Calculated properties

[BEEF-vdW] SrBa2BN3 [P4mm], compare: mixture: formation energy calculated with the BEEF-vdW functional = -0.870 eV atom⁻¹, σ(ΔEf) over the BEEF-vdW ensemble = 0.245 eV atom⁻¹, BEEF-vdW decomposition energy ΔEd (compound minus competing-phase mixture) = 28 meV per atom, uncertainty in the energy above the competing-phase mixture = 3 meV per atom, fraction of the ensemble in which it is lower in energy than the mixture of competing phases = 0.0 %